Computed values

Task: estimate the HSE06 result for HfS3 (P21/m).
Answer: assured valence-band density of states effective mass at the HSE06 level 1.99 m0 and average in-plane hole effective mass (HSE06) 0.621 m0